{"formula": "CaMgSbI", "case": "sheet, parallel-stacked bilayer, I on top of Sb", "xc": "PET-OMat-S+D3(BJ) (machine-learned potential)", "binding energy of the two layers [J/m²]": 0.207}
{"formula": "In2SeS", "case": "sheet, two layers, parallel, S over In", "xc": "r2SCAN+D3(BJ)", "binding energy of the two layers [J/m²]": 0.249}